Calculated properties

At the SevenNet-l3i5 (machine-learned potential) level, monoclinic NaZrPO5 (C2/c) shows a conventional cell volume (32 atoms) of 428.2 Å³. According to PET-MAD-S 1.6 (machine-learned potential), cubic In4Se3S (Pm-3m) has a conventional cell volume of 196.6 Å³, a number of formula units Z of 1 and a volume per atom of 24.58 Å³. At the PBEsol level, hexagonal titanium nitride (TiN) (P-6m2) shows a unit-cell volume of 19.09 Å³ and a number of formula units Z of 1. At the LDA level, tetragonal Mg2PbP2 (P-4m2) shows a cell volume (Z = 1) of 106.6 Å³. According to r²SCAN, trigonal CaSc4B4ON2 (P3m1) has a unit cell volume (Z = 2) of 266.2 Å³. At the PET-OMat-S+D3(BJ) (machine-learned potential) level, monoclinic BiNbBr8 (C2/m) shows a unit cell volume of 650.2 Å³, a number of formula units Z of 2 and a volume per atom of 32.51 Å³. According to PBEsol, Cs2LiOsC6N6 (Fm-3m) has a volume of the unit cell (Z = 4) of 1222 Å³. According to HSE06, trigonal ordered Mg0.5Cd0.5S (P3m1) has a conventional cell volume (4 atoms) of 96.36 Å³. According to r²SCAN, BaCd2Zn2 (I4/mmm) has a unit-cell volume of 249.5 Å³ and a number of atoms in the cell of 10. According to r²SCAN, CdZnSSe (Pmm2) has a unit cell volume of 95.81 Å³ and a number of formula units Z of 1. At the r²SCAN level, rhombohedral NiMn (R-3m) shows a cell volume (hexagonal axes) of 146.8 Å³ and a number of formula units Z of 6. At the MACE-MPA-0 (machine-learned potential) level, hexagonal ZnRuAs (P-62m) shows a conventional cell volume of 136.7 Å³ and a number of atoms in the cell of 9.